DFT results

Task: estimate the r2SCAN+U result for Fe5NbP6O24 (No. 1).
Answer: 11 component of the elastic stiffness tensor in Voigt notation 202 GPa, 12 component of the elastic stiffness tensor in Voigt notation 99.5 GPa, 13 component of the elastic stiffness tensor in Voigt notation 104 GPa, 22 component of the elastic stiffness tensor in Voigt notation 206 GPa, 23 component of the elastic stiffness tensor in Voigt notation 106 GPa and 33 component of the elastic stiffness tensor in Voigt notation 215 GPa

Q: What does DFT (r2SCAN) give for Sn2Rh2NbTa (No. 6)?
A: The 46 component of the elastic stiffness tensor in Voigt notation is 0.0 GPa.

Task: estimate the DFT (r2SCAN) result for Au2Pd5Mg (No. 139).
Answer: 11 component of the elastic stiffness tensor in Voigt notation 237 GPa, 12 component of the elastic stiffness tensor in Voigt notation 98.4 GPa, 13 component of the elastic stiffness tensor in Voigt notation 143 GPa, 33 component of the elastic stiffness tensor in Voigt notation 201 GPa, 44 component of the elastic stiffness tensor in Voigt notation 75.6 GPa and 66 component of the elastic stiffness tensor in Voigt notation 35.0 GPa

Q: What does DFT (r2SCAN) give for Pd12La2Si7 (No. 147)?
A: The 11 component of the elastic stiffness tensor in Voigt notation is 234 GPa, the 12 component of the elastic stiffness tensor in Voigt notation is 115 GPa, the 13 component of the elastic stiffness tensor in Voigt notation is 128 GPa, the 33 component of the elastic stiffness tensor in Voigt notation is 186 GPa, the 44 component of the elastic stiffness tensor in Voigt notation is 70.6 GPa and the 14 component of the elastic stiffness tensor in Voigt notation is -4.3 GPa.

Q: What does DFT (r2SCAN) give for Ni2Al9 (P21/c)?
A: The 46 component of the elastic stiffness tensor in Voigt notation is 7.3 GPa.

Q: What does DFT (r2SCAN) give for MgNa2GeO4 (No. 7)?
A: The 11 component of the elastic stiffness tensor in Voigt notation is 108 GPa, the 12 component of the elastic stiffness tensor in Voigt notation is 37.7 GPa, the 13 component of the elastic stiffness tensor in Voigt notation is 59.7 GPa, the 22 component of the elastic stiffness tensor in Voigt notation is 114 GPa, the 23 component of the elastic stiffness tensor in Voigt notation is 72.7 GPa and the 33 component of the elastic stiffness tensor in Voigt notation is 120 GPa.

Task: estimate the r2SCAN+rVV10 result for Al2SrBa2As4 (No. 12).
Answer: 44 component of the elastic stiffness tensor in Voigt notation 17.8 GPa, 55 component of the elastic stiffness tensor in Voigt notation 21.0 GPa, 66 component of the elastic stiffness tensor in Voigt notation 30.5 GPa, 15 component of the elastic stiffness tensor in Voigt notation 4.2 GPa, 25 component of the elastic stiffness tensor in Voigt notation -0.2 GPa and 35 component of the elastic stiffness tensor in Voigt notation 9.4 GPa

Q: What does r2SCAN+rVV10 give for SrC4O4·3H2O (No. 2)?
A: The 45 component of the elastic stiffness tensor in Voigt notation is 0.9 GPa, the 46 component of the elastic stiffness tensor in Voigt notation is 2.0 GPa and the 56 component of the elastic stiffness tensor in Voigt notation is 2.5 GPa.

Task: estimate the DFT (r2SCAN) result for Zn3SeS2 (Cc).
Answer: 44 component of the elastic stiffness tensor in Voigt notation 29.5 GPa, 55 component of the elastic stiffness tensor in Voigt notation 29.3 GPa, 66 component of the elastic stiffness tensor in Voigt notation 38.2 GPa, 15 component of the elastic stiffness tensor in Voigt notation 12.4 GPa, 25 component of the elastic stiffness tensor in Voigt notation -12.4 GPa and 35 component of the elastic stiffness tensor in Voigt notation -0.1 GPa

Q: What does DFT (r2SCAN) give for Rh4GeSb3 (Pm)?
A: The 46 component of the elastic stiffness tensor in Voigt notation is 2.8 GPa.

Q: What does DFT (r2SCAN) give for Ta2TiScC4 (No. 10)?
A: The 11 component of the elastic stiffness tensor in Voigt notation is 561 GPa, the 12 component of the elastic stiffness tensor in Voigt notation is 129 GPa, the 13 component of the elastic stiffness tensor in Voigt notation is 131 GPa, the 22 component of the elastic stiffness tensor in Voigt notation is 559 GPa, the 23 component of the elastic stiffness tensor in Voigt notation is 133 GPa and the 33 component of the elastic stiffness tensor in Voigt notation is 526 GPa.

Task: estimate the DFT (r2SCAN) result for IrCdSr3O6 (No. 167).
Answer: 11 component of the elastic stiffness tensor in Voigt notation 175 GPa, 12 component of the elastic stiffness tensor in Voigt notation 88.2 GPa, 13 component of the elastic stiffness tensor in Voigt notation 72.8 GPa, 33 component of the elastic stiffness tensor in Voigt notation 230 GPa, 44 component of the elastic stiffness tensor in Voigt notation 40.8 GPa and 14 component of the elastic stiffness tensor in Voigt notation -3.8 GPa

Task: estimate the DFT (r2SCAN) result for Al9Ir3Ca2 (No. 63).
Answer: 11 component of the elastic stiffness tensor in Voigt notation 240 GPa, 12 component of the elastic stiffness tensor in Voigt notation 87.5 GPa, 13 component of the elastic stiffness tensor in Voigt notation 57.8 GPa, 22 component of the elastic stiffness tensor in Voigt notation 228 GPa, 23 component of the elastic stiffness tensor in Voigt notation 77.5 GPa and 33 component of the elastic stiffness tensor in Voigt notation 181 GPa

Task: estimate the DFT (r2SCAN) result for RbCr3S5 (C2/m).
Answer: 11 component of the elastic stiffness tensor in Voigt notation 75.5 GPa, 12 component of the elastic stiffness tensor in Voigt notation 24.2 GPa, 13 component of the elastic stiffness tensor in Voigt notation 42.6 GPa, 22 component of the elastic stiffness tensor in Voigt notation 144 GPa, 23 component of the elastic stiffness tensor in Voigt notation 40.3 GPa and 33 component of the elastic stiffness tensor in Voigt notation 115 GPa

Q: What does DFT (r2SCAN) give for AgMnSe2O8 (No. 2)?
A: The 45 component of the elastic stiffness tensor in Voigt notation is 0.9 GPa, the 46 component of the elastic stiffness tensor in Voigt notation is -2.7 GPa and the 56 component of the elastic stiffness tensor in Voigt notation is 4.6 GPa.

Task: estimate the DFT (r2SCAN) result for YMn6Sn6 (P6/mmm).
Answer: 11 component of the elastic stiffness tensor in Voigt notation 110 GPa, 12 component of the elastic stiffness tensor in Voigt notation 23.2 GPa, 13 component of the elastic stiffness tensor in Voigt notation 27.9 GPa, 33 component of the elastic stiffness tensor in Voigt notation 149 GPa and 44 component of the elastic stiffness tensor in Voigt notation 49.0 GPa

Q: What does DFT (r2SCAN) give for In2MgGeO6 (No. 146)?
A: The 15 component of the elastic stiffness tensor in Voigt notation is 5.7 GPa.

Q: What does DFT (r2SCAN) give for Mn3FeIr12 (P4/mmm)?
A: The 11 component of the elastic stiffness tensor in Voigt notation is 438 GPa, the 12 component of the elastic stiffness tensor in Voigt notation is 222 GPa, the 13 component of the elastic stiffness tensor in Voigt notation is 214 GPa, the 33 component of the elastic stiffness tensor in Voigt notation is 439 GPa, the 44 component of the elastic stiffness tensor in Voigt notation is 208 GPa and the 66 component of the elastic stiffness tensor in Voigt notation is 219 GPa.

Task: estimate the DFT (r2SCAN) result for Pr4Na5Ge4O16F (No. 82).
Answer: 11 component of the elastic stiffness tensor in Voigt notation 132 GPa, 12 component of the elastic stiffness tensor in Voigt notation 71.8 GPa, 13 component of the elastic stiffness tensor in Voigt notation 60.7 GPa, 33 component of the elastic stiffness tensor in Voigt notation 144 GPa, 44 component of the elastic stiffness tensor in Voigt notation 42.4 GPa and 66 component of the elastic stiffness tensor in Voigt notation 33.1 GPa

Q: What does DFT (r2SCAN) give for Mn2Fe4Ge2C (Fmmm)?
A: The 11 component of the elastic stiffness tensor in Voigt notation is 197 GPa, the 12 component of the elastic stiffness tensor in Voigt notation is 155 GPa, the 13 component of the elastic stiffness tensor in Voigt notation is 98.2 GPa, the 22 component of the elastic stiffness tensor in Voigt notation is 246 GPa and the 33 component of the elastic stiffness tensor in Voigt notation is 253 GPa.

Q: What does r2SCAN+U give for Mn2Si4O11 (No. 2)?
A: The 24 component of the elastic stiffness tensor in Voigt notation is -3.9 GPa, the 25 component of the elastic stiffness tensor in Voigt notation is -2.8 GPa, the 26 component of the elastic stiffness tensor in Voigt notation is 20.7 GPa, the 34 component of the elastic stiffness tensor in Voigt notation is -23.3 GPa, the 35 component of the elastic stiffness tensor in Voigt notation is -12.0 GPa and the 36 component of the elastic stiffness tensor in Voigt notation is 9.4 GPa.

Q: What does DFT (r2SCAN) give for Fe3Rh3Pt2 (Pmmm)?
A: The 11 component of the elastic stiffness tensor in Voigt notation is 315 GPa, the 12 component of the elastic stiffness tensor in Voigt notation is 179 GPa, the 13 component of the elastic stiffness tensor in Voigt notation is 188 GPa, the 22 component of the elastic stiffness tensor in Voigt notation is 315 GPa, the 23 component of the elastic stiffness tensor in Voigt notation is 179 GPa and the 33 component of the elastic stiffness tensor in Voigt notation is 331 GPa.

Task: estimate the DFT (r2SCAN) result for ZnY2Si (No. 11).
Answer: 46 component of the elastic stiffness tensor in Voigt notation 7.1 GPa

Q: What does r2SCAN+U give for Fe2NdBaO5 (No. 51)?
A: The 11 component of the elastic stiffness tensor in Voigt notation is 224 GPa, the 12 component of the elastic stiffness tensor in Voigt notation is 152 GPa, the 13 component of the elastic stiffness tensor in Voigt notation is 69.1 GPa, the 22 component of the elastic stiffness tensor in Voigt notation is 243 GPa, the 23 component of the elastic stiffness tensor in Voigt notation is 71.5 GPa and the 33 component of the elastic stiffness tensor in Voigt notation is 199 GPa.

Task: estimate the r2SCAN+rVV10 result for C3H10CaCl2N2O4 (No. 2).
Answer: 44 component of the elastic stiffness tensor in Voigt notation 13.5 GPa, 55 component of the elastic stiffness tensor in Voigt notation 10.1 GPa, 66 component of the elastic stiffness tensor in Voigt notation 12.2 GPa, 14 component of the elastic stiffness tensor in Voigt notation -0.5 GPa, 15 component of the elastic stiffness tensor in Voigt notation 2.6 GPa and 16 component of the elastic stiffness tensor in Voigt notation -5.9 GPa

Task: estimate the DFT (r2SCAN) result for MnY2N3 (No. 71).
Answer: 11 component of the elastic stiffness tensor in Voigt notation 291 GPa, 12 component of the elastic stiffness tensor in Voigt notation 58.2 GPa, 13 component of the elastic stiffness tensor in Voigt notation 67.2 GPa, 22 component of the elastic stiffness tensor in Voigt notation 417 GPa, 23 component of the elastic stiffness tensor in Voigt notation 131 GPa and 33 component of the elastic stiffness tensor in Voigt notation 382 GPa

Task: estimate the DFT (r2SCAN) result for Ni5Ca2B4 (No. 12).
Answer: 44 component of the elastic stiffness tensor in Voigt notation 60.1 GPa, 55 component of the elastic stiffness tensor in Voigt notation 47.6 GPa, 66 component of the elastic stiffness tensor in Voigt notation 104 GPa, 15 component of the elastic stiffness tensor in Voigt notation 30.2 GPa, 25 component of the elastic stiffness tensor in Voigt notation -9.9 GPa and 35 component of the elastic stiffness tensor in Voigt notation 6.3 GPa

Task: estimate the r2SCAN+rVV10 result for Bi4YLa3 (No. 65).
Answer: 11 component of the elastic stiffness tensor in Voigt notation 94.4 GPa, 12 component of the elastic stiffness tensor in Voigt notation 15.1 GPa, 13 component of the elastic stiffness tensor in Voigt notation 53.7 GPa, 22 component of the elastic stiffness tensor in Voigt notation 134 GPa, 23 component of the elastic stiffness tensor in Voigt notation 15.0 GPa and 33 component of the elastic stiffness tensor in Voigt notation 94.7 GPa

Q: What does r2SCAN+rVV10 give for KFe4HC13O13 (No. 9)?
A: The 11 component of the elastic stiffness tensor in Voigt notation is 28.8 GPa, the 12 component of the elastic stiffness tensor in Voigt notation is 9.5 GPa, the 13 component of the elastic stiffness tensor in Voigt notation is 9.6 GPa, the 22 component of the elastic stiffness tensor in Voigt notation is 23.3 GPa, the 23 component of the elastic stiffness tensor in Voigt notation is 12.1 GPa and the 33 component of the elastic stiffness tensor in Voigt notation is 31.1 GPa.

Task: estimate the DFT (r2SCAN) result for IrTaB3 (No. 63).
Answer: 44 component of the elastic stiffness tensor in Voigt notation 152 GPa, 55 component of the elastic stiffness tensor in Voigt notation 155 GPa and 66 component of the elastic stiffness tensor in Voigt notation 160 GPa

Task: estimate the DFT (r2SCAN) result for AgPt2Ca8 (No. 8).
Answer: 11 component of the elastic stiffness tensor in Voigt notation 53.5 GPa, 12 component of the elastic stiffness tensor in Voigt notation 17.8 GPa, 13 component of the elastic stiffness tensor in Voigt notation 18.7 GPa, 22 component of the elastic stiffness tensor in Voigt notation 57.9 GPa, 23 component of the elastic stiffness tensor in Voigt notation 17.1 GPa and 33 component of the elastic stiffness tensor in Voigt notation 38.5 GPa

Task: estimate the r2SCAN+rVV10 result for C12H12Br2CdN2O2 (No. 2).
Answer: 45 component of the elastic stiffness tensor in Voigt notation -2.0 GPa, 46 component of the elastic stiffness tensor in Voigt notation -8.1 GPa and 56 component of the elastic stiffness tensor in Voigt notation -1.2 GPa